First-principles data

| formula | symmetry | method | result |
|---|---|---|---|
| NiCoCm2O6 | R-3 | r²SCAN+U | absolute local spin moment on Ni including SOC 1.55 Bohr magnetons; absolute local spin moment on Co including SOC 1.41 Bohr magnetons; Cm spin moment magnitude (with SOC) 6.19 Bohr magnetons; total spin magnetization with SOC 3.00 μB per formula unit |
| Cl2O2Pu | Pnma | r²SCAN | absolute local spin moment on Pu including SOC 1.49 Bohr magnetons; total spin magnetization with SOC 1.88 μB per formula unit |
| Ca2CoSn8 | P4/mmm | r²SCAN | absolute local spin moment on Co including SOC 0.54 Bohr magnetons |
| SrMg2ReN4 | Pmn21 | r²SCAN | absolute local spin moment on Re including SOC 0.33 Bohr magnetons |
| MnS4Ta | P2/m | r²SCAN+rVV10 | absolute local spin moment on Mn including SOC 3.53 Bohr magnetons; total spin magnetization with SOC 3.84 μB per formula unit |
| Tl2CuCo3F12 | P1 | r²SCAN+U | absolute local spin moment on Cu including SOC 0.80 Bohr magnetons |
| Mn2PdCuSb2 | R3m | r²SCAN | absolute local spin moment on Mn including SOC 4.24 Bohr magnetons; total spin magnetization with SOC 9.05 μB per formula unit |
| PuSeTe2 | Cmcm | r²SCAN+rVV10 | absolute local spin moment on Pu including SOC 4.66 Bohr magnetons |